{"formula": "CsRbCdZnF6", "sg": "F-43m", "xc": "MS2", "energy of formation [eV/atom]": -2.40}
{"formula": "ScAsS", "sg": "P4/nmm", "xc": "r2SCAN+rVV10", "energy of formation [eV/atom]": -1.56}